Calculated properties

Calculations on Mn2FePt4Ga in I4/mmm with r²SCAN yield a unit-cell volume of 232.0 Å³, a number of formula units Z of 2 and a volume per atom of 14.50 Å³.
Calculations on InScSe3 in P-3m1 with r2SCAN+rVV10 yield a unit cell volume of 270.9 Å³ and a number of atoms in the cell of 10.
Calculations on PbAg2Ba in R-3m with GGA-PBEsol yield a unit cell volume (hexagonal axes, Z = 3) of 345.6 Å³.
With OFR2, we obtain for AlCuPtNi in Pmmm a cell volume of 49.83 Å³, a number of formula units Z of 1 and a volume per atom of 12.46 Å³.
With GGA-PBEsol, we obtain for ScHfFe4 in F-43m a volume of the conventional unit cell (24 atoms) of 326.0 Å³.
Calculations on BiCd3SbAs2 in P-6m2 with PET-OMat-S (machine-learned potential) yield a unit cell volume (Z = 1) of 246.2 Å³.
Calculations on zinc blende SiGe with LDA yield a volume of the unit cell of 164.7 Å³ and a number of formula units Z of 4.
Calculations on ReNbSTe3 in P3m1 with rev-vdW-DF2 yield a conventional cell volume (Z = 1) of 143.0 Å³ and a volume per atom of 23.83 Å³.
With SevenNet-0+D3(BJ) (machine-learned potential), we obtain for alpha-cristobalite SiO2 in P41212 a unit cell volume (12 atoms) of 166.3 Å³.
With r2SCAN+rVV10, we obtain for BiPO4 in I41/amd a cell volume V of 310.6 Å³ and a number of atoms in the cell of 24.
With GGA-PBEsol, we obtain for AsNO in P-4 a unit-cell volume (Z = 4) of 181.7 Å³ and a volume per atom of 15.14 Å³.
With GGA-PBEsol, we obtain for wurtzite InSb in P63mc a cell volume V (Z = 2) of 138.5 Å³.
With revTPSS, we obtain for CsCl-type SiRu a unit cell volume of 24.72 Å³ and a number of formula units Z of 1.
Calculations on SnPtMgLi in F-43m with r²SCAN yield a cell volume of 268.2 Å³, a number of atoms in the cell of 16 and a volume per atom of 16.76 Å³.
With r2SCAN+U+rVV10, we obtain for WO2Cl2 in Pmc21 a unit-cell volume of 412.4 Å³, a number of formula units Z of 4 and a volume per atom of 20.62 Å³.
Calculations on MoTi2 in P4/mmm with GGA-PBEsol yield a conventional cell volume of 94.72 Å³ and a number of atoms in the cell of 6.
With r²SCAN, we obtain for Al4ZnAs4S in R3m a volume of the conventional unit cell (hexagonal axes, 30 atoms) of 668.6 Å³.
Calculations on CuAl3O6 in Ia-3 with r²SCAN yield a cell volume V (80 atoms) of 720.8 Å³.
Calculations on CuAgLiSe2 in C2/m with GGA-PBE yield a cell volume (10 atoms) of 232.6 Å³ and a volume per atom of 23.26 Å³.
Calculations on MnPd in P4/mmm with OFR2 (remark: not the ground state) yield a conventional cell volume (Z = 1) of 29.20 Å³ and a volume per atom of 14.60 Å³.
Calculations on fluorite-type SnO2 in Fm-3m with GGA-PBE yield a unit cell volume of 140.6 Å³, a number of atoms in the cell of 12 and a volume per atom of 11.72 Å³.
With SOGGA11, we obtain for NbTa2Sb in P42/mmc a unit cell volume of 150.9 Å³ and a number of atoms in the cell of 8.
With r²SCAN, we obtain for Ga2SrO4 in P21 a unit-cell volume (Z = 4) of 404.9 Å³ and a volume per atom of 14.46 Å³.
Calculations on Hg3MgS4 in P-43m with GGA-PBEsol yield a cell volume of 196.8 Å³, a number of formula units Z of 1 and a volume per atom of 24.60 Å³.